Computed values

[DFT (r2SCAN)] In3Ga4PAs6 (space group Cm): volume per atom = 24.7 Å³ per atom
[DFT (r2SCAN)] Sc6In2CN (space group Fm-3m): volume per atom = 18.2 Å³ per atom
[DFT (r2SCAN)] Sr0.486Ba0.514O2 (space group I4/mmm), random alloy: formation energy = -2.08 eV/atom
[r2SCAN+U shifted to the HSE06 gap] NaYCoWO6 (space group P21): refractive index (589 nm, nearly ⊥ ab plane) = 2.15, refractive index at 589 nm for light polarized at 9° to a = 2.19, nb(589 nm) = 2.22